crystal	space group	method	result
Rh2CuZn3	P4/mmm	DFT-r2SCAN	NN Rh–Zn separation 2.55 Å; NN Cu–Zn separation 2.56 Å
tetragonal PdRhZn₆	#123	DFT-r2SCAN	NN Rh–Zn separation 2.67 Å; shortest Zn–Zn distance 2.67 Å; NN Pd–Zn separation 2.68 Å
monoclinic Ge₄IrRh₃	#6	DFT-r2SCAN	NN Rh–Ge separation 2.47 Å; NN Ir–Ge separation 2.48 Å
tetragonal Ca₂CuIrN	#123	DFT-r2SCAN	NN Ir–N separation 1.88 Å; NN Ca–N separation 2.49 Å; NN Ca–Cu separation 3.12 Å
trigonal La₃N₂O	#164	DFT-r2SCAN	NN La–N separation 2.54 Å; NN La–O separation 2.65 Å
monoclinic HfLi₃S₆U₂	#12	DFT-r2SCAN	NN Li–S separation 2.58 Å; NN Hf–S separation 2.60 Å; NN U–S separation 2.77 Å
rhombohedral Mo₁₅Se₁₉	#167	DFT-r2SCAN	NN Mo–Se separation 2.53 Å
trigonal As₂Li₂NaY	#164	DFT-r2SCAN	NN Li–As separation 2.56 Å; NN Na–Li separation 2.78 Å; NN Y–As separation 3.01 Å
MgAlF5	P212121	DFT-r2SCAN	NN Al–F separation 1.74 Å; NN Mg–F separation 1.90 Å
FeRuIr6	P4/mmm	DFT-r2SCAN	shortest Ir–Ir distance 2.69 Å; NN Ru–Ir separation 2.69 Å; NN Fe–Ir separation 2.70 Å
Sr2RhGe2	C2/m	DFT-r2SCAN	NN Rh–Ge separation 2.43 Å; NN Sr–Ge separation 3.06 Å
monoclinic LiO₆RbV₂	#15	DFT-r2SCAN	NN V–O separation 1.64 Å; NN Li–O separation 1.93 Å; NN Rb–O separation 2.82 Å
orthorhombic Ca₂Mg₃Sn₄	#64	DFT-r2SCAN	NN Mg–Sn separation 2.82 Å; NN Ca–Sn separation 3.46 Å
trigonal FeK₃O₈V₂	#164	r2SCAN+U	NN V–O separation 1.65 Å; NN Fe–O separation 2.03 Å; NN K–O separation 2.57 Å
orthorhombic Ac₄AuLiO₈	#65	DFT-r2SCAN	NN Au–O separation 2.03 Å; NN Li–O separation 2.14 Å; NN Ac–O separation 2.47 Å
hexagonal Br₂Cl₁₂Sr₇	#174	r2SCAN+rVV10	NN Sr–Cl separation 2.88 Å; NN Sr–Br separation 3.59 Å
monoclinic GaNaP₃Sr₂	#12	DFT-r2SCAN	shortest P–P distance 2.25 Å; NN Ga–P separation 2.37 Å; NN Na–P separation 2.72 Å; NN Sr–P separation 3.02 Å
orthorhombic Ca₃SSe₂	#71	r2SCAN+rVV10	NN Ca–S separation 2.86 Å; NN Ca–Se separation 2.92 Å
rhombohedral N₈Sm₃Tb₅	#166	DFT-r2SCAN	NN Tb–N separation 2.47 Å; NN Sm–N separation 2.51 Å
monoclinic Bi₅Fe₂Hf₄	#10	r2SCAN+rVV10	shortest Fe–Fe distance 2.47 Å; NN Hf–Fe separation 2.56 Å; NN Fe–Bi separation 2.88 Å; NN Hf–Bi separation 3.04 Å
Sc4NiZnGa2	R-3m	DFT-r2SCAN	NN Sc–Ni separation 2.74 Å; NN Sc–Ga separation 2.81 Å; NN Sc–Zn separation 2.89 Å
orthorhombic Hf₂Ni₃P₃	#62	DFT-r2SCAN	NN Ni–P separation 2.18 Å; NN Hf–P separation 2.58 Å
monoclinic PaRb₂S₆U₂	#12	r2SCAN+rVV10	NN Pa–S separation 2.75 Å; NN U–S separation 2.81 Å; NN Rb–S separation 3.34 Å
monoclinic LiNaPr₂Te₄	#10	r2SCAN+rVV10	NN Li–Te separation 3.14 Å; NN Na–Te separation 3.18 Å; NN Pr–Te separation 3.18 Å